Calculated properties

r2SCAN+U gives Ce4RhBr5 (No. 12) a Rh atomic magnetic moment μ(Rh) of 0.13 μB.

r2SCAN+U predicts that Co6OF11 (No. 38) has an O atomic magnetic moment μ(O) of 0.34 μB.

r2SCAN gives CaZrCo4P4 (No. 123) a Zr atomic magnetic moment μ(Zr) of 0.04 μB and a Co atomic magnetic moment μ(Co) of 0.77 μB.

r2SCAN+rVV10 predicts that C13H11Cl2CuN3OS (P-1) has a Cu atomic magnetic moment μ(Cu) of 0.54 μB and a S atomic magnetic moment μ(S) of 0.06 μB.

r2SCAN+rVV10 gives Cs4PtH6 (No. 229) a Cs atomic magnetic moment μ(Cs) of 0.03 μB and a Pt atomic magnetic moment μ(Pt) of 0.03 μB.

r2SCAN gives VMnGa2 (No. 123) a V atomic magnetic moment μ(V) of -1.06 μB and a Mn atomic magnetic moment μ(Mn) of 3.57 μB.

r2SCAN+U predicts that cyanochroite (K2Cu(SO4)2·6H2O) has a Cu atomic magnetic moment μ(Cu) of 0.78 μB.

r2SCAN predicts that MnCo3B4 (No. 6) has a Mn atomic magnetic moment μ(Mn) of 2.19 μB.

r2SCAN+rVV10 gives EuUI6 (No. 15) a Eu atomic magnetic moment μ(Eu) of 6.73 μB and a U atomic magnetic moment μ(U) of 2.26 μB.

r2SCAN+rVV10 gives C8H24N6NiO4 (No. 2) a Ni atomic magnetic moment μ(Ni) of 1.56 μB.

r2SCAN+U+rVV10 gives Tl2CrBr4 (No. 139) a Cr atomic magnetic moment μ(Cr) of 3.64 μB.

r2SCAN predicts that V4GeSiN2 (No. 187) has a Ge atomic magnetic moment μ(Ge) of -0.03 μB.

r2SCAN+rVV10 predicts that LiTlNpCl6 (P-31c) has a Np atomic magnetic moment μ(Np) of 2.86 μB.

r2SCAN gives Y2Co5Ni12 (R-3m) an Y atomic magnetic moment μ(Y) of -0.14 μB.

r2SCAN predicts that Co28Al (No. 217) has an Al atomic magnetic moment μ(Al) of -0.09 μB.

r2SCAN gives YZr3Zn8 (P3m1) an Y atomic magnetic moment μ(Y) of 0.34 μB.

r2SCAN gives HfCo2Sn2 (No. 59) a Hf atomic magnetic moment μ(Hf) of -0.06 μB.

r2SCAN predicts that CoNiPt6 (No. 123) has a Co atomic magnetic moment μ(Co) of 2.29 μB and a Ni atomic magnetic moment μ(Ni) of 0.95 μB.

r2SCAN+U gives LiAgUBr6 (Pnn2) a U atomic magnetic moment μ(U) of 1.97 μB.

r2SCAN+U predicts that Cu2RhF6 (Pnnm) has a Cu atomic magnetic moment μ(Cu) of 0.44 μB and a Rh atomic magnetic moment μ(Rh) of -0.04 μB.

r2SCAN gives TiVCo2 (No. 123) a Ti atomic magnetic moment μ(Ti) of -0.27 μB, a V atomic magnetic moment μ(V) of 0.68 μB and a Co atomic magnetic moment μ(Co) of 1.45 μB.

r2SCAN+U+rVV10 predicts that HgVSbCl6 (No. 149) has a V atomic magnetic moment μ(V) of 1.80 μB.

r2SCAN+U predicts that Li2CoCr2O6 (No. 12) has a Co atomic magnetic moment μ(Co) of 0.04 μB and a Cr atomic magnetic moment μ(Cr) of 2.11 μB.

r2SCAN+U predicts that KCrV2O7 (No. 13) has a Cr atomic magnetic moment μ(Cr) of 2.38 μB and a V atomic magnetic moment μ(V) of 0.06 μB.